r2SCAN run on Ge5SiN8 in F-43m finished: unit cell dimension a = 8.136 angstrom, D_calc = 6.207 g cm⁻³, mean NN distance = 1.880 angstrom, minimum distance from N to its nearest neighbors = 1.812 angstrom, maximum distance from N to its first-shell neighbors = 2.006 angstrom
rVV10 run on ZrMo3Se2Te6 in P3m1 finished: average volume per atom = 26.3 Å3/atom
r2SCAN+rVV10 run on C4H7I2NS2 in Cc finished: avg. Bader charge (C) = 0.19 e, avg. Bader charge (H) = 0.07 e, avg. Bader charge (N) = -1.27 e, avg. Bader charge (S) = 0.14 e, avg. Bader charge (I) = -0.14 e
PBEsol run on Cu3VS2Te2 in Cmm2, Zn-on-Cu substitution (site 2 of 2), 1 out of 12 finished: substitutional energy = 0.31 eV
HSE06 run on KLiO in Cmce finished: calculated direct band gap = 4.12 eV
r2SCAN+rVV10 with HSE06 band edges run on antiperovskite Sr3BiN(110) covered by cubic CdF2(110) finished: valence band discontinuity ΔEv (positive if higher in the film) = -5.30 eV, conduction band discontinuity ΔEc (positive if higher in the film) = -0.797 eV
r2SCAN run on rorisite (CaClF) in P4/nmm, calculated at 300 K finished: median velocity of phonons carrying heat along the best-conducting direction = 2.2 km s⁻¹, median heat-carrier lifetime in the most thermally conductive direction = 1.8 ps
r2SCAN run on Zn2HfTiN4 in Pc finished: formation energy from the elements = -1.09 eV/atom